Calculated properties

According to DFT-r2SCAN, GeSi₂O₆ (space group I4̄2m) has a unit cell volume (36 atoms) of 684.0 Å³. According to DFT-HSE06, TaMo₃Au₂ intermetallic (space group Amm2) has a unit cell volume (Z = 2) of 195.8 Å³. According to OFR2, LuAg₂ intermetallic (space group I4/mmm) has a unit cell volume of 117.5 Å³ and a number of atoms in the cell of 6. According to DFT-r2SCAN, Ti₈Pt₃Ag intermetallic (space group P4/mmm) has a unit cell volume (12 atoms) of 194.8 Å³ and a volume per atom of 16.23 Å³.